| formula | space group | functional | unit-cell volume [Å³] | number of atoms in the cell |
|---|---|---|---|---|
| NaNbMo2Se3 | P21/m | r²SCAN | 307.9 | 14 |
| CsRb3Pt2H4 | Amm2 | PET-MAD-S 1.6 (machine-learned potential) | 471.8 | 20 |